Computed values

- rhombohedral SrZnO2 (strontium zinc oxide) (space group R-3m, no. 166): DFT (PBEsol) lowest q = 0 optical phonon frequency ν_opt (minus sign if imaginary) 62.21 cm-1, mean high-frequency relative permittivity 4.765, orientationally averaged refractive index in the long-wavelength limit 2.183, linear birefringence (e-ray index minus o-ray index) -0.074
- KCdSbCl6 (space group P312), -3% biaxial strain in the (0001) plane, other dimensions held: HISS+SOC lowest q = 0 optical phonon frequency ν_opt (minus sign if imaginary) 17.16 cm-1
- tetragonal HfMg3Y2 (space group P4/mmm, no. 123): hybrid DFT (HSE06) lowest q = 0 optical phonon frequency ν_opt (minus sign if imaginary) 75.59 cm-1
- hexagonal AlHNNa (space group P63mc, no. 186): DFT (r2SCAN) lowest q = 0 optical phonon frequency ν_opt (minus sign if imaginary) 107.0 cm-1
- Ba2BiSbO6 (space group R-3), on the lattice of Sr2BiSbO6: DFT (r2SCAN) lowest q = 0 optical phonon frequency ν_opt (minus sign if imaginary) 59.24 cm-1
- tetragonal GaGe2Sb (space group I-42d, no. 122): DFT (PBEsol) lowest q = 0 optical phonon frequency ν_opt (minus sign if imaginary) 55.26 cm-1, direction-averaged lattice contribution to the thermal conductivity at 300 K 17.17 W/mK, κ_lat ⊥ c at 300 K 17.26 W/mK, lattice thermal conductivity in the c direction at 300 K 16.98 W/mK, direction-averaged lattice contribution to the thermal conductivity at 300 K with every element isotopically pure 17.73 W/mK
- tetragonal NbRh3Ti2 (space group P4/mmm, no. 123): SevenNet-l3i5 (machine-learned potential) lowest q = 0 optical phonon frequency ν_opt (minus sign if imaginary) -58.19 cm-1
- tetragonal BrCsK2O (space group P4/mmm, no. 123): DFT (PBEsol) lowest q = 0 optical phonon frequency ν_opt (minus sign if imaginary) -36.96 cm-1
- cubic CdCl3Fr (space group Pm-3m, no. 221): SG4 lowest q = 0 optical phonon frequency ν_opt (minus sign if imaginary) 45.01 cm-1, mean high-frequency relative permittivity 3.640, orientationally averaged refractive index in the long-wavelength limit 1.908, linear birefringence (e-ray index minus o-ray index) 0.000
- hexagonal B2Cu3Y (space group P6/mmm, no. 191): DFT (PBEsol) lowest q = 0 optical phonon frequency ν_opt (minus sign if imaginary) 144.5 cm-1
- α-arsenic: DFT-LDA lowest q = 0 optical phonon frequency ν_opt (minus sign if imaginary) 165.2 cm-1
- In3B2AsSb4 (space group R3m): PET-OMAD-S (machine-learned potential) (remark: doubtful: the cell isn't fully relaxed) lowest q = 0 optical phonon frequency ν_opt (minus sign if imaginary) 16.13 cm-1
- tetragonal AlBCu2S4 (space group I-4, no. 82), +1.6% biaxial strain in the (001) plane: HISS lowest q = 0 optical phonon frequency ν_opt (minus sign if imaginary) 85.87 cm-1
- tetragonal Au2MgMnN2Pd4 (space group I4/mmm, no. 139): DFT (PBEsol) (remark: not the ground state) lowest q = 0 optical phonon frequency ν_opt (minus sign if imaginary) 62.64 cm-1
- cubic GeMg6O8 (space group Fm-3m, no. 225): DFT (PBEsol) lowest q = 0 optical phonon frequency ν_opt (minus sign if imaginary) 204.7 cm-1, mean high-frequency relative permittivity 3.229, direction-averaged lattice contribution to the thermal conductivity at 300 K 13.83 W/mK, direction-averaged lattice contribution to the thermal conductivity at 300 K with every element isotopically pure 14.21 W/mK, orientationally averaged refractive index in the long-wavelength limit 1.797, linear birefringence (e-ray index minus o-ray index) 0.000
- triclinic FeN4 (iron tetranitride) (space group P-1, no. 2), -3% biaxial strain in the (001) plane, other dimensions held: DFT (r2SCAN) lowest q = 0 optical phonon frequency ν_opt (minus sign if imaginary) 364.4 cm-1
- NbB2 (space group P63/mmc): hybrid DFT (HSE06) lowest q = 0 optical phonon frequency ν_opt (minus sign if imaginary) 122.9 cm-1
- trigonal ordered In0.25Al0.75As0.75Sb0.25 (space group P3m1, no. 156): BEEF-vdW lowest q = 0 optical phonon frequency ν_opt (minus sign if imaginary) 41.29 cm-1
- SnCl3Br (space group Pmn21), at 1.5 GPa: r2SCAN+D3(BJ) lowest q = 0 optical phonon frequency ν_opt (minus sign if imaginary) 38.92 cm-1
- HfSnSe4 (space group C2/m): r2SCAN+rVV10 lowest q = 0 optical phonon frequency ν_opt (minus sign if imaginary) 38.25 cm-1
- 4H-silicon carbide: DFT (PBEsol) lowest q = 0 optical phonon frequency ν_opt (minus sign if imaginary) 188.7 cm-1, direction-averaged lattice contribution to the thermal conductivity at 300 K 417.2 W/mK, κ_lat ⊥ c at 300 K 446.4 W/mK, lattice thermal conductivity in the c direction at 300 K 358.9 W/mK, direction-averaged lattice contribution to the thermal conductivity at 300 K with every element isotopically pure 470.6 W/mK; vs measured: thermal conductivity 4.9 W/(cm K), or 490 W/(m K) (4H, very high purity, lightly n-type), thermal conductivity 4.8 W/(cm K) (4H, single crystal, 5e+15 carriers per cm³, in the basal plane, 298 K, n-type, steady-state temperature difference), thermal conductivity 324 W/(m K) (4H, single crystal, along c, 300 K, semi-insulating)
- trigonal GeSiSn (space group P3m1, no. 156), -2% biaxial strain in the (0001) plane: hybrid DFT (HSE06) lowest q = 0 optical phonon frequency ν_opt (minus sign if imaginary) 48.22 cm-1
- CaBi2HfO6 (space group R3), -3.6% biaxial strain in the (0001) plane, other dimensions held: DFT (r2SCAN) lowest q = 0 optical phonon frequency ν_opt (minus sign if imaginary) 85.30 cm-1
- EuAgSF (space group P4/nmm): SevenNet-0 (machine-learned potential) lowest q = 0 optical phonon frequency ν_opt (minus sign if imaginary) 21.76 cm-1